We ran HSE06+SOC on p-type carriers in Sb4Se3 (R-3m) and found that its Seebeck coefficient at room temperature and a carrier concentration of 1e+18 cm⁻³ is 35 uV/K and its Seebeck coefficient at room temperature and a carrier concentration of 1e+19 cm⁻³ is 34 uV/K.
We ran HSE06+SOC on p-type carriers in LiAsF6·3H2O (P63mc) and found that its Seebeck coefficient at room temperature and a carrier concentration of 1e+18 cm⁻³ is 708 uV/K, its Seebeck coefficient at room temperature and a carrier concentration of 1e+19 cm⁻³ is 509 uV/K, its Seebeck coefficient at room temperature and a carrier concentration of 1e+20 cm⁻³ is 309 uV/K and its Seebeck coefficient at room temperature and a carrier concentration of 1e+21 cm⁻³ is 97 uV/K.
We ran r2SCAN+SOC on p-type carriers in Ni2SrS4 (P21/m) (remark: The undoped crystal's own electrons and holes change the coefficient by 10 μV/K or more up to 10¹⁹ per cm³ at 600 K and up to 10²⁰ at 900 K, and the second set's often at heavier doping and lower temperature too. Those values, of which some even have their sign reversed, hang on the gap, and on giving electrons and holes the same relaxation time. r2SCAN usually makes a gap too narrow) and found that its Seebeck coefficient at room temperature and a carrier concentration of 1e+18 cm⁻³ is 719 uV/K, its Seebeck coefficient at room temperature and a carrier concentration of 1e+19 cm⁻³ is 521 uV/K, its Seebeck coefficient at room temperature and a carrier concentration of 1e+20 cm⁻³ is 327 uV/K and its Seebeck coefficient at room temperature and a carrier concentration of 1e+21 cm⁻³ is 150 uV/K.
When electrons in the conduction band of SnZnO2 (C2/m) is calculated with r2SCAN+SOC, the Seebeck coefficient at room temperature and a carrier concentration of 1e+18 cm⁻³ is -477 uV/K, the Seebeck coefficient at room temperature and a carrier concentration of 1e+19 cm⁻³ is -282 uV/K and the Seebeck coefficient at room temperature and a carrier concentration of 1e+20 cm⁻³ is -114 uV/K.